First-principles data

- trigonal Si3N4(10-10)/orthorhombic AlInN2(100) [wurtzite (11-20)] junction: r2SCAN+rVV10 work of separation (WoS) 3.32 J/m², shortest nearest-neighbor distance across the interface 1.75 Å, interface dipole Δ 2.49 eV
- Ti2FeCu9 [P4/mmm]: GGA-PBEsol lowest optical-branch frequency at the BZ center (negative for an imaginary mode) 70.73 cm-1
- ordered AuIn0.5Ga0.5 [C2/m]: r²SCAN atomic volume 20.9 Å³/atom
- ordered ZrAs0.25P0.75 [R-3m]: r²SCAN L* 70, CIELAB a* 3, CIELAB yellow-blue coordinate b* 0.00, CIE 1976 a,b chroma 3
- ScNi3Zn2 [P6/mmm]: r²SCAN real relative permittivity (n² − k²) at 633 nm -11, imaginary part of the dielectric function at 633 nm 13
- rhombohedral CuInO2(11-20)/hexagonal WSe2(0001) junction: r2SCAN+rVV10 work of separation (WoS) 0.546 J/m², shortest nearest-neighbor distance across the interface 2.86 Å, interface dipole Δ 0.210 eV
- ordered Hf0.5Zr0.5O2 [Pc], Ga_{Hf}–Al_{Zr}, an ordered alloy: HSE06 (remark: the host may rearrange around Al_Zr–Ga_Hf(0)) metastable ε(0/-) − Ev 1.68 eV, metastable Ec − ε(0/-) 3.90 eV
- KLaP4O12 [P21]: r²SCAN lattice vibrational free energy at 50 K 93 meV atom⁻¹, lattice vibrational free energy at 100 K 91 meV atom⁻¹, lattice vibrational free energy at 200 K 82 meV atom⁻¹, lattice vibrational free energy at 298 K 66 meV atom⁻¹, lattice vibrational free energy at 600 K -13 meV atom⁻¹, lattice vibrational free energy at 1000 K -168 meV atom⁻¹
- LaPaC2 [R-3m]: r²SCAN heat of formation -0.35 eV/atom
- Pb2ZrTiO6 [P4mm], point defect Pb_{Zr}, in the growth that favours it most: r2SCAN with HSE06 band edges formation energy in the +2 charge state with the Fermi level at the valence band maximum 1.88 eV, formation energy in the -1 charge state with the Fermi level at the valence band maximum 3.21 eV, formation energy in the -2 charge state with the Fermi level at the valence band maximum 4.99 eV
- Ti3Nb2N6 [P-3m1]: r²SCAN magnetic moment 0.00 Bohr magnetons per atom
- SnSi7N10 [Pc]: r²SCAN electron band mass 0.85 mₑ
- Mg3MoN4 [P21/m]: r²SCAN atomic volume 12.2 Å³/atom
- YNi2Tl [Pmma]: r²SCAN Y 4d partial density of states at the Fermi level per eV per Y atom 0.51, Ni 3d partial density of states at the Fermi level per eV per Ni atom 0.73, Tl 6s partial density of states at the Fermi level per eV per Tl atom 0.044, Tl 6p partial density of states at the Fermi level per eV per Tl atom 0.44
- CaAl2Sb2O7 [R32]: HSE06 calculated electronic band gap 4.31 eV
- KHI2 [R-3m]: WC heat of formation -0.87 eV/atom
- enargite-type Cu3PSe4: r²SCAN dω/dP of the highest-frequency phonon 6.7 cm-1/GPa, −∂ln ν/∂ln V for the topmost phonon mode 1.26, minimum phonon Gruneisen parameter with a low-frequency cutoff of 50 cm-1 -0.8, K0 72 GPa
- ordered AlAs0.6Sb0.4 [R3m]: GGA-PBEsol lowest optical-branch frequency at the BZ center (negative for an imaginary mode) 39.57 cm-1
- tetragonal YNbO4: GGA-PBEsol electron band mass 2.09 mₑ
- Zr2Pd2GaSb [I-42d], at 600 K: r²SCAN third- to second-order force ratio F3/F2 in percent at classical thermal displacements 20, percent 4-phonon contribution to τ⁻¹ of heat-carrying phonons 8, percentage of κ_lat carried by phonon coherences 5
- V2Se3SN6Cl4 [P1]: optB88-vdW (remark: doubtful: it includes the strain energy of another functional's geometry) mixing enthalpy with respect to P-1 VS2N3Cl2 and P-1 VSe2N3Cl2 -8.596 meV atom⁻¹
- ScAu4In [Cmmm], on the lattice of YAu4In: optB86b-vdW average DOS within approximately ±0.2 eV of the Fermi level 0.371 states/eV per atom
- I4/mmm Bi2O2Se(112) on P63/mmc K3As(10-10): r2SCAN+rVV10 work of separation (WoS) 0.86 J/m², shortest nearest-neighbor distance across the interface 2.50 Å
- C10H20O7 [P-1]: r2SCAN+rVV10 energy above hull (E_hull) 135 meV atom⁻¹, cohesion energy 4.41 eV/atom, density 1.57 g cm⁻³